GeNiV (Pnma) by DFT (PBEsol) → cell volume 151.3 Å³, number of atoms in the cell 12, volume per atom 12.61 Å³
CoCu5Ti6 (C2/m) by MACE-MPA-0 (machine-learned potential) (remark: doubtful: it relaxed to a cell whose proportions differ from the given one's by over 8%) → cell volume (Z = 2) 341.2 Å³
In2Te (C2/m) by DFT (r2SCAN) (remark: doubtful) → cell volume (Z = 4) 369.1 Å³, volume per atom 30.76 Å³
1T-niobium(IV) telluride by r2SCAN+rVV10 → cell volume (Z = 1) 81.57 Å³
Ba2CuIn (Fm-3m) by SCAN+rVV10 → cell volume 547.3 Å³, number of formula units Z 4
In2Ga3AlSb3As3 (Cm) by DFT (PBEsol) → cell volume (Z = 2) 655.9 Å³
Pb2SSe (P4/mmm) by DFT (LDA) → cell volume 105.6 Å³, number of formula units Z 1
L10 CrPt (P4/mmm) by DFT (r2SCAN) → cell volume 28.65 Å³, number of formula units Z 1